Calculated properties

DFT-r2SCAN gives HfSb (P213) a unit cell volume of 176.6 Å³, a number of formula units Z of 4 and a volume per atom of 22.08 Å³.

DFT-r2SCAN predicts that YAgSSe (Cmm2) has a unit cell volume (16 atoms) of 371.1 Å³.

DFT-PBEsol gives intermetallic Ta7Co6 (R-3m) a unit cell volume (hexagonal axes, Z = 3) of 540.2 Å³ and a volume per atom of 13.85 Å³.

DFT-PBE gives Cd2ZnSSe2 (Cm) a unit cell volume (12 atoms) of 316.1 Å³ and a volume per atom of 26.34 Å³.

DFT (LDA) predicts that Li2CdSiSe4 (I-42m) has a unit cell volume of 363.5 Å³, a number of formula units Z of 2 and a volume per atom of 22.72 Å³.

DFT-HSE06 gives Ba2CuZn (R3m) a unit cell volume (hexagonal axes, Z = 3) of 470.8 Å³ and a volume per atom of 39.23 Å³.

DFT-r2SCAN gives the scandium tungsten nitride ScWN3 (P2_1/m) a unit cell volume of 138.7 Å³ and a number of atoms in the cell of 10.

r2SCAN+U gives the zinc manganese tin oxide ZnMn2SnO6 (R3) a unit cell volume (hexagonal axes) of 326.1 Å³ and a number of atoms in the cell of 30.